DFT results

We ran r2SCAN+rVV10 on tetragonal Ti$_{4}$Ge$_{4}$Sb$_{3}$Te (P4/nmm, #129) and found that its bulk elastic modulus is 74 GPa.
We ran r2SCAN meta-GGA on CaMnCoP2 (I-4m2) and found that its bulk elastic modulus is 91 GPa.
When Mn2Pd9Zn (P4/mmm) is calculated with r2SCAN meta-GGA, the bulk elastic modulus is 164 GPa.
When trigonal ZrTeSe (P3m1, #156) is calculated with r2SCAN+rVV10, the bulk elastic modulus is 30 GPa.